TiGeO4 (Cmmm) by DFT-r2SCAN => shear modulus 134 GPa, Young's modulus 338 GPa
BaTi6O12 (I4/m) by DFT-HSE06 (remark: the magnetic order is undecided) => net magnetic moment 0.11 μB per atom
Hf2Pd3 (C2/m, no. 12) by DFT-r2SCAN => interband ε2 (0.5 eV) 51, interband ε2 (0.75 eV) 48, interband ε2 (1 eV) 30, interband ε2 (1.25 eV) 21, interband ε2 (1.5 eV) 15, interband ε2 (2 eV) 11
Nb2Ru5ZnB2 (P4/mbm, no. 127) by DFT-r2SCAN => field gradient Vzz (Nb) 2.78 ×10²¹ V/m², field gradient's asymmetry (Nb) 0.49, quadrupole coupling size (Nb) 21.5 MHz, highest NQR line (Nb) 3.52 MHz, field gradient Vzz (Zn) 0.44 ×10²¹ V/m², field gradient's asymmetry (Zn) 0.00
Mg2Al3VS8 (R-3m, no. 166) by DFT-r2SCAN => mean Bader basin volume (Mg) 6.3 Å³, mean Bader basin volume (Al) 4.7 Å³, mean Bader basin volume (V) 9.9 Å³, mean Bader basin volume (S) 28.7 Å³
InS(010)/BPO4(100) heterojunction by r2SCAN+rVV10 with HSE06 band edges => valence offset (film less substrate) 5.09 eV, conduction offset (film less substrate) -2.66 eV
PdAu2Sn6 (C2/m) by DFT-r2SCAN => interband ε2 (3 eV) 11, interband ε2 (5 eV) 4.8
LuClAt2 (R3m) by TASK => calculated band gap 3.32 eV
MgScO(BO3) (Pnma), holes by r2SCAN+SOC => Seebeck coefficient at 600 K (doping 1e+18 per cm³) 777 μV/K, Seebeck coefficient at 600 K (doping 1e+19 per cm³) 579 μV/K, Seebeck coefficient at 600 K (doping 1e+20 per cm³) 381 μV/K, Seebeck coefficient at 600 K (doping 1e+21 per cm³) 188 μV/K
monoclinic ZrO2, Na_i center, growth conditions most conducive to defect formation by r2SCAN with HSE06 band edges (remark: further charges may be stable) => formation energy with Fermi level at valence band top (charge +1) -1.85 eV, formation energy with Fermi level at valence band top (charge 0) 2.84 eV
ZnSc2S4 (Fd-3m, no. 227), vanadium substituting for Zn by r2SCAN with HSE06 band edges (remark: further charges may be stable) => transition level above valence band (+3/+2) 0.04 eV, transition level below conduction band (+3/+2) 1.53 eV, transition level above valence band (+2/+1) 0.18 eV, transition level below conduction band (+2/+1) 1.39 eV, transition level above valence band (+1/0) 1.47 eV, transition level below conduction band (+1/0) 0.10 eV
NbV2Sb (Ama2) by DFT-r2SCAN => states at the Fermi level 0.40 per eV per atom
ZrBi (Cmcm, no. 63) by rev-vdW-DF2 => formation energy -0.42 eV per atom
Ba2NCl (R-3m, no. 166), conduction electrons by r2SCAN+SOC (remark: The undoped crystal's own electrons and holes change the coefficient by 10 μV/K or more up to 10¹⁸ per cm³ at 900 K, and the second set's often at heavier doping and lower temperature too. Those values hang on the gap, and on giving electrons and holes the same relaxation time. r2SCAN usually makes a gap too narrow. HSE06 gives these bands a gap of 1.88 eV) => Seebeck coefficient at 600 K (doping 1e+18 per cm³) -621 μV/K, Seebeck coefficient at 600 K (doping 1e+19 per cm³) -423 μV/K, Seebeck coefficient at 600 K (doping 1e+20 per cm³) -231 μV/K, Seebeck coefficient at 600 K (doping 1e+21 per cm³) -79 μV/K
TiRhCoSn (F-43m, no. 216) by PET-OMat-S (machine-learned potential) (remark: not the ground state) => volume 15.2 Å³ per atom
CuZnGe (F-43m, no. 216), fixed AuZnGe cell by DFT-PBEsol => lowest optical phonon at the zone centre (negative if imaginary) 90.17 cm⁻¹, electron-phonon coupling constant λ 0.783, electrons' mean free path at 300 K 6.336 nm
H-LaBO3 (P21/m, no. 11), Si_B center, growth conditions most conducive to defect formation by r2SCAN with HSE06 band edges => formation energy with Fermi level at valence band top (charge +1) -1.98 eV, formation energy with Fermi level at valence band top (charge 0) 1.99 eV, formation energy with Fermi level at valence band top (charge -1) 5.62 eV
CsHgFCl2 (P21/m, no. 11), (010) face, 11.2 Å thick by MS-B86bl => calculated band gap 3.00 eV
Hf6NO (R-3, no. 148), under 1.5 GPa by DFT-PBEsol => volume 16.7 Å³ per atom
Na2MgPt2O6 (C2/m, no. 12) by DFT-r2SCAN => electron mass (at 15° from [10−1]) 1.5 m_e, electron mass (along b) 1.5 m_e, electron mass (at 11° from [101]) 3.6 m_e
CaLaAu2 (Fm-3m, no. 225) by DFT-r2SCAN => reflectance (450 nm) 21 %, reflectance (550 nm) 63 %, reflectance (633 nm) 67 %, reflectance (650 nm) 66 %
Sn3Te2S2 (C2/m) by r2SCAN+rVV10 => elastic constant (C46) 3.1 GPa
Sc5O2 (C2/c) by DFT-r2SCAN => formation energy -1.79 eV per atom
V2GaSn (I4/mcm) by DFT-r2SCAN => largest atomic moment 2.14 μB, magnetisation 0.00 T, size of the spin polarisation at Fermi level 0.00 %, lead of parallel spins over the best other order -226 meV per magnetic atom